We ran DFT-r2SCAN on ordered Sc₀.₇₅Ga₀.₂₅N (Pmmm) ((010)-plane biaxial strain: +0.8%) and found that its longest center-to-vertex distance in the Sc coordination polyhedron is 2.267 Å and its strain along the (010) plane normal is -0.542 %.